First-principles data

We ran r²SCAN on CeAgF5 (space group C2/c) and found that its Ag 4d PDOS per atom integrated over occupied states is 9.9, its normalized first moment of the occupied Ag 4d projected density of states about the VBM is -0.81 eV, its Ce 5d PDOS per atom integrated over occupied states is 1.1, its normalized first moment of the occupied Ce 5d projected density of states about the VBM is -4.63 eV, its Ce 4f PDOS per atom integrated over occupied states is 0.8 and its normalized first moment of the occupied Ce 4f projected density of states about the VBM is -3.09 eV. We ran r²SCAN on cubic ScPdCuGa (space group F-43m, cubic) and found that its Ga 4s PDOS per atom integrated over occupied states is 1.2, its occupied Ga 4s band centre relative to EF is -6.93 eV, its Ga 4p PDOS per atom integrated over occupied states is 2.7 and its occupied Ga 4p band centre relative to EF is -3.01 eV. When Ba5Pb3Cl (space group C2/m) is calculated with r²SCAN, the Ba 5p PDOS per atom integrated over occupied states is 6.0, the occupied Ba 5p band centre relative to EF is -14.32 eV, the Pb 6s PDOS per atom integrated over occupied states is 1.8, the occupied Pb 6s band centre relative to EF is -7.92 eV, the Pb 6p PDOS per atom integrated over occupied states is 4.0 and the occupied Pb 6p band centre relative to EF is -1.05 eV. When trigonal YbCd(OH)2Br2 (space group P3m1, trigonal) is calculated with r²SCAN+rVV10, the Yb 5d PDOS per atom integrated over occupied states is 1.0, the occupied Yb 5d band centre relative to EF is -6.01 eV, the Yb 4f PDOS per atom integrated over occupied states is 13.7, the occupied Yb 4f band centre relative to EF is -0.37 eV, the Cd 4d PDOS per atom integrated over occupied states is 10 and the occupied Cd 4d band centre relative to EF is -10.14 eV. When rhombohedral Sr5Al9 (space group R-3m, rhombohedral) is calculated with r²SCAN, the Al 3p PDOS per atom integrated over occupied states is 2.6 and the occupied Al 3p band centre relative to EF is -2.37 eV. When hexagonal Zr3Ti2Al3 (space group P63/mcm, hexagonal) is calculated with r²SCAN, the Zr 4d PDOS per atom integrated over occupied states is 3.1, the occupied Zr 4d band centre relative to EF is -1.19 eV, the Ti 3d PDOS per atom integrated over occupied states is 2.8, the occupied Ti 3d band centre relative to EF is -1.05 eV, the Al 3p PDOS per atom integrated over occupied states is 2.5 and the occupied Al 3p band centre relative to EF is -1.81 eV. We ran r²SCAN+U on AgBiFe2O6(O2) (space group P1) and found that its Ag 4d PDOS per atom integrated over occupied states is 9.2, its normalized first moment of the occupied Ag 4d projected density of states about the VBM is -4.11 eV, its Bi 6s PDOS per atom integrated over occupied states is 1.7, its normalized first moment of the occupied Bi 6s projected density of states about the VBM is -8.41 eV, its Bi 6p PDOS per atom integrated over occupied states is 1.2 and its normalized first moment of the occupied Bi 6p projected density of states about the VBM is -4.12 eV. When tetragonal LaRu2Al2B (space group P4/mmm, tetragonal) is calculated with r²SCAN, the Al 3p PDOS per atom integrated over occupied states is 2.0, the occupied Al 3p band centre relative to EF is -2.90 eV, the B 2p PDOS per atom integrated over occupied states is 2.3 and the occupied B 2p band centre relative to EF is -3.71 eV. We ran r²SCAN on orthorhombic MnInCrS4 (space group Imma, orthorhombic) and found that its Mn 3d PDOS per atom integrated over occupied states is 5.3, its normalized first moment of the occupied Mn 3d projected density of states about the VBM is -2.58 eV, its In 5s PDOS per atom integrated over occupied states is 0.9, its normalized first moment of the occupied In 5s projected density of states about the VBM is -6.33 eV, its In 5p PDOS per atom integrated over occupied states is 1.6 and its Cr 3d PDOS per atom integrated over occupied states is 4.6. When monoclinic Bi5Ga2O12 (space group C2/m, monoclinic) is calculated with r²SCAN, the Ga 4p PDOS per atom integrated over occupied states is 0.7, the occupied Ga 4p band centre relative to EF is -3.97 eV, the O 2p PDOS per atom integrated over occupied states is 5.0 and the occupied O 2p band centre relative to EF is -2.80 eV. When Ba3Bi4 (space group Cmcm) is calculated with r²SCAN+rVV10, the Ba 5p PDOS per atom integrated over occupied states is 6.0, the occupied Ba 5p band centre relative to EF is -14.12 eV, the Bi 6s PDOS per atom integrated over occupied states is 1.9, the occupied Bi 6s band centre relative to EF is -10.62 eV, the Bi 6p PDOS per atom integrated over occupied states is 4.0 and the occupied Bi 6p band centre relative to EF is -2.14 eV. We ran r²SCAN on Ba2Pt6ZnB (space group R-3m) and found that its Ba 5p PDOS per atom integrated over occupied states is 6.0, its occupied Ba 5p band centre relative to EF is -13.01 eV, its Pt 5d PDOS per atom integrated over occupied states is 9.2, its occupied Pt 5d band centre relative to EF is -2.93 eV, its Zn 3d PDOS per atom integrated over occupied states is 10 and its occupied Zn 3d band centre relative to EF is -7.06 eV. We ran r²SCAN+rVV10 on monoclinic Cs3Rb2NaCl6 (space group C2/m, monoclinic) and found that its Cs 5p PDOS per atom integrated over occupied states is 6.0, its normalized first moment of the occupied Cs 5p projected density of states about the VBM is -5.99 eV, its Rb 4p PDOS per atom integrated over occupied states is 6.0, its normalized first moment of the occupied Rb 4p projected density of states about the VBM is -8.17 eV, its Cl 3p PDOS per atom integrated over occupied states is 5.8 and its normalized first moment of the occupied Cl 3p projected density of states about the VBM is -0.37 eV. We ran r²SCAN on monoclinic IrPdAl4 (space group C2/m, monoclinic) and found that its Ir 5d PDOS per atom integrated over occupied states is 8.2, its occupied Ir 5d band centre relative to EF is -3.79 eV, its Pd 4d PDOS per atom integrated over occupied states is 9.3, its occupied Pd 4d band centre relative to EF is -4.45 eV, its Al 3p PDOS per atom integrated over occupied states is 2.2 and its occupied Al 3p band centre relative to EF is -4.76 eV. When monoclinic Ba2Rh2Ga3 (space group P21/c, monoclinic) is calculated with r²SCAN, the Ba 5p PDOS per atom integrated over occupied states is 5.9, the occupied Ba 5p band centre relative to EF is -13.98 eV, the Rh 4d PDOS per atom integrated over occupied states is 8.5, the occupied Rh 4d band centre relative to EF is -2.51 eV, the Ga 4s PDOS per atom integrated over occupied states is 1.4 and the occupied Ga 4s band centre relative to EF is -6.26 eV. We ran r²SCAN+rVV10 on rhombohedral Y2GeTe (space group R3m, rhombohedral) and found that its Y 4d PDOS per atom integrated over occupied states is 1.9, its Ge 4s PDOS per atom integrated over occupied states is 1.4, its occupied Ge 4s band centre relative to EF is -7.78 eV, its Ge 4p PDOS per atom integrated over occupied states is 3.3, its occupied Ge 4p band centre relative to EF is -1.33 eV and its Te 5s PDOS per atom integrated over occupied states is 1.7. We ran r²SCAN on tetragonal Sc2CoGa8 (space group P4/mmm, tetragonal) and found that its Ga 4p PDOS per atom integrated over occupied states is 2.1 and its occupied Ga 4p band centre relative to EF is -3.99 eV. We ran r²SCAN+rVV10 on cubic YSc6Te8 (space group Fm-3m, cubic) and found that its Y 4d PDOS per atom integrated over occupied states is 2.1, its Sc 3d PDOS per atom integrated over occupied states is 1.9, its occupied Sc 3d band centre relative to EF is -2.94 eV, its Te 5s PDOS per atom integrated over occupied states is 1.7, its occupied Te 5s band centre relative to EF is -12.52 eV and its Te 5p PDOS per atom integrated over occupied states is 4.6. We ran r²SCAN+rVV10 on YCuSnSe3 (space group P21/m) and found that its Se 4p PDOS per atom integrated over occupied states is 4.7 and its normalized first moment of the occupied Se 4p projected density of states about the VBM is -2.98 eV. We ran r²SCAN+U on Na3TiF6 (space group P21/c) and found that its Ti 3d PDOS per atom integrated over occupied states is 2.0, its normalized first moment of the occupied Ti 3d projected density of states about the VBM is -3.74 eV, its F 2p PDOS per atom integrated over occupied states is 5.7 and its normalized first moment of the occupied F 2p projected density of states about the VBM is -5.67 eV. We ran r²SCAN+rVV10 on C7H12ClNO6 (space group P-1) and found that its C 2p PDOS per atom integrated over occupied states is 2.5, its normalized first moment of the occupied C 2p projected density of states about the VBM is -5.34 eV, its H 1s PDOS per atom integrated over occupied states is 0.4, its normalized first moment of the occupied H 1s projected density of states about the VBM is -7.47 eV, its O 2p PDOS per atom integrated over occupied states is 4.8 and its normalized first moment of the occupied O 2p projected density of states about the VBM is -4.79 eV. We ran r²SCAN+rVV10 on monoclinic Ba5Sb2O2 (space group C2/m, monoclinic) and found that its Ba 5p PDOS per atom integrated over occupied states is 5.9, its normalized first moment of the occupied Ba 5p projected density of states about the VBM is -13.01 eV, its Sb 5s PDOS per atom integrated over occupied states is 1.8, its normalized first moment of the occupied Sb 5s projected density of states about the VBM is -7.54 eV, its Sb 5p PDOS per atom integrated over occupied states is 4.8 and its normalized first moment of the occupied Sb 5p projected density of states about the VBM is -0.70 eV. We ran r²SCAN+U on monoclinic Sr2CeMnO6 (space group P21/c, monoclinic) and found that its Ce 5d PDOS per atom integrated over occupied states is 1.6, its normalized first moment of the occupied Ce 5d projected density of states about the VBM is -2.50 eV, its Ce 4f PDOS per atom integrated over occupied states is 0.9, its normalized first moment of the occupied Ce 4f projected density of states about the VBM is -1.16 eV, its Mn 3d PDOS per atom integrated over occupied states is 4.7 and its normalized first moment of the occupied Mn 3d projected density of states about the VBM is -3.35 eV. When tetragonal KTl2TaSe4 (space group I-42m, tetragonal) is calculated with r²SCAN+rVV10, the K 3p PDOS per atom integrated over occupied states is 6.0, the normalized first moment of the occupied K 3p projected density of states about the VBM is -13.30 eV, the Tl 6s PDOS per atom integrated over occupied states is 1.9, the normalized first moment of the occupied Tl 6s projected density of states about the VBM is -4.01 eV, the Tl 6p PDOS per atom integrated over occupied states is 1.0 and the Ta 5d PDOS per atom integrated over occupied states is 3.7. When monoclinic SnVBr4 (space group P2/m, monoclinic) is calculated with r²SCAN+U+rVV10, the Sn 5s PDOS per atom integrated over occupied states is 2.0, the normalized first moment of the occupied Sn 5s projected density of states about the VBM is -5.77 eV, the Sn 5p PDOS per atom integrated over occupied states is 1.5, the V 3d PDOS per atom integrated over occupied states is 3.6, the normalized first moment of the occupied V 3d projected density of states about the VBM is -1.29 eV and the Br 4p PDOS per atom integrated over occupied states is 5.4. We ran r²SCAN on orthorhombic ordered Ba0.5Sr0.5Au (space group Amm2, orthorhombic) and found that its Ba 5p PDOS per atom integrated over occupied states is 6.0, its occupied Ba 5p band centre relative to EF is -14.18 eV, its Au 5d PDOS per atom integrated over occupied states is 9.8 and its occupied Au 5d band centre relative to EF is -4.66 eV. When AsP3 (space group Cm) is calculated with r²SCAN+rVV10, the As 4s PDOS per atom integrated over occupied states is 1.8, the normalized first moment of the occupied As 4s projected density of states about the VBM is -11.10 eV, the As 4p PDOS per atom integrated over occupied states is 3.1, the normalized first moment of the occupied As 4p projected density of states about the VBM is -4.54 eV, the P 3p PDOS per atom integrated over occupied states is 3.3 and the normalized first moment of the occupied P 3p projected density of states about the VBM is -4.59 eV. When rhombohedral Y4AgBiS8 (space group R3m, rhombohedral) is calculated with r²SCAN+rVV10, the S 3p PDOS per atom integrated over occupied states is 4.8 and the normalized first moment of the occupied S 3p projected density of states about the VBM is -2.15 eV. We ran r²SCAN+rVV10 on triclinic In2TaF8 (space group P-1, triclinic) and found that its F 2p PDOS per atom integrated over occupied states is 5.5 and its occupied F 2p band centre relative to EF is -6.93 eV. We ran r²SCAN on tetragonal GdIr4B4 (space group P42/n, tetragonal) and found that its B 2p PDOS per atom integrated over occupied states is 2.5 and its occupied B 2p band centre relative to EF is -5.42 eV. When orthorhombic Y5HfRh6 (space group Immm, orthorhombic) is calculated with r²SCAN, the Y 4d PDOS per atom integrated over occupied states is 2.0, the occupied Y 4d band centre relative to EF is -2.68 eV, the Hf 5d PDOS per atom integrated over occupied states is 2.7, the occupied Hf 5d band centre relative to EF is -2.92 eV, the Rh 4d PDOS per atom integrated over occupied states is 8.4 and the occupied Rh 4d band centre relative to EF is -2.67 eV. When Y2Rh2Sn3 (space group C2/m) is calculated with r²SCAN, the Sn 5p PDOS per atom integrated over occupied states is 2.8 and the occupied Sn 5p band centre relative to EF is -3.28 eV.